Simulation summary

- W2MoO9 (Cmmm): PW91 volume of the unit cell (Z = 2) 366.8 Å³, volume per atom 15.28 Å³
- CSi3 (R3m): MACE-MPA-0 (machine-learned potential) conventional cell volume (hexagonal axes, Z = 6) 348.3 Å³, volume per atom 14.51 Å³
- MoCo4Al5 (P4/mmm): HSE06 volume of the unit cell (Z = 1) 118.5 Å³
- zinc-blende cadmium(II) sulfide (F-43m): PET-OMat-S (machine-learned potential) cell volume (Z = 4) 209.2 Å³, volume per atom 26.15 Å³